{"compound": "HfBi2Sb", "space_group": "No. 36", "method": "r²SCAN", "bulk elastic modulus [GPa]": 70}
{"compound": "BeCdSe2", "space_group": "No. 31", "system": "(100) facet, 11.7 Å thick film", "method": "PBEsol", "surface ionization energy [eV]": 5.86}
{"compound": "FrCrS2", "space_group": "No. 166", "system": "parallel spin alignment", "method": "BLYP+U", "atomic volume [A^3/atom]": 26.6}
{"compound": "IrTaO4", "space_group": "I41md", "method": "evGW0@r2SCAN", "calculated E_gap [eV]": 2.34}